DFT results

[WC] BSc₃Sn [Pm3̄m], C incorporated on the B sublattice (C_{B}), C doping level: 25%: computed energy separation between the highest filled and lowest empty states = 0.000 eV
[PBEsol+D3] ordered AgInSe₀.₅Te₁.₅ [C2], I incorporated on the Te sublattice (I_{Te}) (site 1 of 2), I doping level: 16.7%: computed energy separation between the highest filled and lowest empty states = 0.000 eV
[HSE06] InAl5As4Sb2 [P3m1], Hg substituting for Al (site 4 of 5), 1 in 20: computed energy separation between the highest filled and lowest empty states = 0.000 eV
[PBEsol] chalcopyrite As₂SnZn [I4̄2d], Cu incorporated on the Zn sublattice (Cu_{Zn}), 1 of 8 replaced: computed energy separation between the highest filled and lowest empty states = 0.000 eV
[HSE06] SZn [P3m1], Bi incorporated on the S sublattice (Bi_{S}) (site 7 of 8), 1 of 24 replaced: computed energy separation between the highest filled and lowest empty states = 0.000 eV
[HSE06] Cd₃Mg₃S₅Te [Cm], P incorporated on the S sublattice (P_{S}) (site 3 of 5), 1 of 15 replaced: computed energy separation between the highest filled and lowest empty states = 0.000 eV
[optB88-vdW] Hf₂Se₅SnTe [Cm]: computed energy separation between the highest filled and lowest empty states = 0.000 eV
[HSEsol] Al₃As₂In₄Sb₅ [Cm]: computed energy separation between the highest filled and lowest empty states = 0.027 eV
[HSE06] As₅GaIn₆Sb₂ [Cm], Al incorporated on the In sublattice (Al_{In}) (site 1 of 6), 1 of 18 replaced: computed energy separation between the highest filled and lowest empty states = 0.000 eV
[HSE06] Hf₂O₉Pb₃Sn [P3m1], P incorporated on the O sublattice (P_{O}) (site 2 of 3), 1 of 18 replaced: computed energy separation between the highest filled and lowest empty states = 0.000 eV
[GW (G0W0@r2SCAN)] Pt₃Rb₂S₄ [Fmmm], neutral interstitial H atom (Hᵢ), 36 atoms/cell: computed energy separation between the highest filled and lowest empty states = 1.119 eV
[HSE06] Bi₂Sr₃ [P3̄m1], Ge incorporated on the Bi sublattice (Ge_{Bi}), 1 of 12 replaced: computed energy separation between the highest filled and lowest empty states = 0.211 eV, M_tot per cell = 1 μB, maximum site-projected spin moment = 0.409 μB
[HISS] In2Sn3S7 [P21/m], neutral Sn vacancy (site 1 of 3), 48-atom cell: computed energy separation between the highest filled and lowest empty states = 0.710 eV
[HSE06] tetragonal S₂Si [I4̄2d], Se incorporated on the Si sublattice (Se_{Si}), 1 of 8 replaced: computed energy separation between the highest filled and lowest empty states = 1.455 eV
[B1WC] H4CuBO4Cl [P4/n], Al substituting for B, 1 in 4: computed energy separation between the highest filled and lowest empty states = 2.751 eV, M_tot per cell = 4 μB, maximum site-projected spin moment = 0.743 μB
[HSE06] Cl₇Mo₂O₂Tl [P1̄], neutral O vacancy (V_{O}) (site 1 of 2), 24 atoms/cell: computed energy separation between the highest filled and lowest empty states = 1.814 eV, M_tot per cell = 6 μB, maximum site-projected spin moment = 2.471 μB
[PBEsol] ordered W₀.₇₅Mo₀.₂₅Se₀.₂₅Te₁.₇₅ [P3m1], neutral Se antisite on the W site (Se_{W}) (site 1 of 3), 36 atoms/cell: computed energy separation between the highest filled and lowest empty states = 0.000 eV
[r2SCAN+D3(BJ)] ordered GaP₀.₅Sb₀.₅ [P1], Cd incorporated on the Ga sublattice (Cd_{Ga}) (site 4 of 6), 1 of 12 replaced: computed energy separation between the highest filled and lowest empty states = 0.000 eV
[HSE06] BaO₆V₂ [C2/m], neutral vanadium vacancy (Vac_{V}), 27 atoms/cell: computed energy separation between the highest filled and lowest empty states = 0.622 eV, M_tot per cell = 1 μB, maximum site-projected spin moment = 0.660 μB
[r2SCAN] CaLa2O4 [Fd-3m], N substituting for O, 1 in 32 (remark: doubtful: the cell's symmetry or starting geometry may have kept it from a lower structure): computed energy separation between the highest filled and lowest empty states = 0.000 eV
[r2SCAN+D3(BJ)-ATM] stannite Cu₂GeSe₄Zn: computed energy separation between the highest filled and lowest empty states = 0.135 eV
[GW (G0W0@r2SCAN)] H₄I₂MgO₂ [C2/m], S incorporated on the I sublattice (S_{I}), 1 of 6 replaced: computed energy separation between the highest filled and lowest empty states = 3.231 eV
[PBEsol] As₄Ga₆PSb [Pm]: computed energy separation between the highest filled and lowest empty states = 0.056 eV
[PBEsol+D3(BJ)] behoite (BeH₂O₂), P incorporated on the O sublattice (P_{O}) (site 2 of 2), 1 of 16 replaced: computed energy separation between the highest filled and lowest empty states = 0.823 eV